Calculated properties

crystal & space group & system & method & result \\
\hline
MnFe(PO4)2 & Pmn21 & - & r2SCAN+U and HSE06 & highest polar longitudinal frequency 1226 cm-1 \\
ordered Sn$_{0.25}$Si$_{0.75}$ & Imm2 & +0.8% uniaxial strain parallel to [001] & CHGNet 0.3.0 (machine-learned potential) & lowest optical phonon at the zone centre (negative if imaginary) 38.95 cm⁻¹ \\